Calculated properties

* ScSe₂ (C2/m): r2SCAN meta-GGA magnetic moment 0.00 μB/formula unit
* NbOCl3·H2O (P21): r2SCAN meta-GGA net magnetic moment 0.00 μB/formula unit
* CoPtNi₂Al₄ (I4/mmm): revPBE (remark: another spin order may be lower) net magnetisation 1.05 μB per formula unit
* LiMg₃B₈C₈ (P2): r2SCAN meta-GGA magnetic moment per formula unit 0.00 μB
* Mg₉NiAu₆ (Pm3̄m): r2SCAN meta-GGA net magnetic moment 0.00 μB/formula unit
* Sc₃PbC (Pm3̄m): r2SCAN meta-GGA total spin moment per formula unit 0.00 μB
* InAs: r2SCAN meta-GGA magnetic moment 0.00 μB/formula unit
* Mg₂AsBr (R3̄m): r2SCAN meta-GGA total magnetic moment 0.00 μB per formula unit
* TaCo (P4/mmm): LAK (remark: not the ground state) net magnetisation per formula unit 1.92 μB
* AgTe3 (Im-3m): r2SCAN meta-GGA magnetic moment 0.00 μB/formula unit
* EuZn₂P₂ (P3̄m1): vdW-DF3-opt2 magnetic moment 6.99 μB per formula unit
* BiZn₆IO₈F₈ (P2/m): r2SCAN+rVV10 magnetic moment 0.00 μB per formula unit
* Tl₂Cu₃RuF₁₂ (C2/m): r2SCAN+U total spin moment 3.00 μB per formula unit
* FePt₂Ge (Fm3̄m): EV93 (remark: another spin order may be lower) total spin moment 3.23 μB/formula unit
* ZnCr2Se4 (Fd-3m): revPBE magnetic moment per formula unit 6.00 μB
* alpha-Al₂S₃: HSEsol total magnetic moment 0.00 μB/formula unit
* V₄S₇Se (R3m): r2SCAN meta-GGA (remark: another spin order may be lower) magnetic moment 4.09 μB/formula unit
* Hf₂Co₇ (Fmmm): r2SCAN meta-GGA magnetic moment 9.76 μB/formula unit
* InMo₃F₁₂ (P2₁/c): r2SCAN meta-GGA magnetic moment 0.00 μB/formula unit
* NaPdPtZn3 (P-6m2): r2SCAN meta-GGA net moment 0.00 μB/formula unit
* Dy₃Ni₂B₂N₃ (I4/mmm): r2SCAN meta-GGA (remark: 4f moments left out) magnetic moment 0.00 μB/formula unit
* RbTiMo2O8 (P-3m1): r2SCAN meta-GGA (remark: the magnetic order is undecided) net magnetic moment 1.00 μB per formula unit
* Fe₄CN₃ (P4̄3m): r2SCAN meta-GGA net magnetisation 0.00 μB per formula unit
* Y₂NiSiO₆ (Pnma): r2SCAN+U magnetic moment 0.00 μB/formula unit